Simulation summary

[PBEsol] CsRbLi2GeO4 (P-1), same cell size and shape as CsRbLi2SiO4: me* = 0.41 m_e
[r2SCAN+rVV10] Nb5Te4(110) grown on CaGe2O5(10-1) (remark: this method failed a lab check: work of separation): W_sep = 1.20 J m-2
[r2SCAN with spin–orbit coupling] NaY(NH2)4 (Cc): electronic band gap at the r2SCAN+SOC level = 3.50 eV
[r2SCAN] Nb3Se4 (P6_3/m), at a temperature of 600 K: phonon frequency below which 50% of the heat is carried = 55 cm⁻¹, phonon frequency below which 90% of the heat is carried = 133 cm⁻¹
[r2SCAN] YCrO4F (C2/m), (001)-oriented surface, terminated by O over Cr: surface formation energy = 0.3 J m-2
[r2SCAN] Ra3SrCa2W2O12 (R3): dNN(W–O) = 1.93 angstrom, dNN(Ca–O) = 2.30 angstrom, dNN(Sr–O) = 2.65 angstrom, dNN(Ra–O) = 2.82 angstrom
[r2SCAN] LiLa(CO3)2 (C2/c): energy separation ΔE to the next valence band = 0.00 eV
[r2SCAN with spin–orbit coupling] cubic ZnIn2S4 (Fd-3m), holes: thermoelectric power at 300 K and a carrier density of 1e+18 cm⁻³ = 751 μV K⁻¹, thermoelectric power at 300 K and a carrier density of 1e+19 cm⁻³ = 553 μV K⁻¹, thermoelectric power at 300 K and a carrier density of 1e+20 cm⁻³ = 355 μV K⁻¹, thermoelectric power at 300 K and a carrier density of 1e+21 cm⁻³ = 161 μV K⁻¹
[r2SCAN+rVV10] Rb3PaSn2S6 (C2/m): bulk modulus divided by modulus of rigidity = 2.04, longitudinal sound velocity = 3.93 km/s, transverse sound velocity = 2.14 km/s, average acoustic velocity = 2.39 km/s, T_Debye = 233 K, lower limit of lattice thermal conductivity = 0.49 W/(m·K)
[HSE06+D3] Sr3Co2O5Br2 (Cmce): volume = 16 Å³ per atom
[r2SCAN] ZnPdTeO6 (P-31c): Te 5p orbital occupancy per atom = 1.2, centroid of the occupied Te 5p PDOS (E_VBM = 0) = -5.80 eV, O 2p orbital occupancy per atom = 5.0, centroid of the occupied O 2p PDOS (E_VBM = 0) = -3.12 eV
[r2SCAN with HSE06 band edges] Sr2TiO3F2 (P4/nmm), point defect N_O, Wyck. 4f, x/a = 0.75, y/b = 0.25, z/c = 0.29 (remark: further charges may be stable): FWHM at 300 K of the luminescence from electron capture by a centre of charge 0 = 0.72 eV
[r2SCAN] Sc2AsSe (P63/mmc), (10-10) surface, ending in Se (out of Sc2Se) over 2 Sc (out of Sc2Se) and 2 As: workfunction = 3.7 eV
[r2SCAN+rVV10] Po3Se4 (P-1): magnetic moment per atom = 0.0 Bohr magnetons per atom
[r2SCAN] benitoite-type KCaP3O9: strongest IR peak position = 1244 cm⁻¹, integrated intensity of the strongest infrared absorption band = 2157 km/mol, total IR intensity = 8942 km/mol, wavenumber of the highest-lying longitudinal polar phonon = 1334 cm⁻¹
[r2SCAN] Ti3Mn2Au (P4/mmm): maximum ρλ over the transport axes = 44.4 ×10⁻¹⁶ Ω m²